First-principles data

Compound, Symmetry, Functional, Remark, Magnetic moment [μB/formula unit]
Sc₂RuAg, "Fm3̄m, no. 225", r²SCAN+rVV10, -, 0.00
Ti₂Re, "P3̄m1, no. 164", DFT (r2SCAN), -, 0.00
W₃Mn₃C, "Fd3̄m, no. 227", DFT (r2SCAN), -, 3.05
WTc4, I4/m, DFT (r2SCAN), -, 0.00
FeTe, "P6₃/mmc, no. 194", DFT (LDA), other calculations of this phase find no net moment, 2.18
NpZn₂, "P6/mmm, no. 191", DFT (PBE), -, 4.18
RaPb₂TeSe₂, "P3̄m1, no. 164", r²SCAN+rVV10, -, 0.00
Ca8PbZnFe6Si16O48, C2, r²SCAN+U, the magnetic order is undecided, 8.0
BeGeN₂, "I4̄2d, no. 122", DFT (r2SCAN), -, 0.00
Rh₂Sn₅, "C2/c, no. 15", DFT (r2SCAN), -, 0.00
NpSb, "P4/mmm, no. 123", r²SCAN+rVV10, -, 4.4
Mg3Fe3O4(BO3)2, P2/m, DFT (r2SCAN), the magnetic order is undecided, 5.02
BSF, "Pnnm, no. 58", HSE06+D3, -, 0.00
Ti₂Ta₄VCr₁₁, "P3̄m1, no. 164", DFT (r2SCAN), -, 0.00
HfMoSe₄, "P4/mmm, no. 123", DFT (LDA), another spin order may be lower, 1.65
Co3RhNi2, P3m1, DFT (PBEsol), another spin order may be lower, 6.74
FePd2Ga7, I4/mmm, DFT (r2SCAN), the magnetic order is undecided, 2.18
TiZn2, Fd-3m, DFT (PBEsol), -, 1.04
PbBiAsF₂, "R3m, no. 160", rev-vdW-DF2, -, 0.00
Sr₃La₄O₉, "P3̄m1, no. 164", DFT (r2SCAN), -, 0.00
olivine LiMnPO₄, -, DFT (PBE), not the ground state, 5.00
FeRhCoSi, "F4̄3m, no. 216", SCAN+rVV10, -, 5.53
1T-ZrTe2, P-3m1, DFT (PBE), -, 0.00
Ta₂Nb₂CrN₅, "I4mm, no. 107", BEEF-vdW, not the ground state, 2.87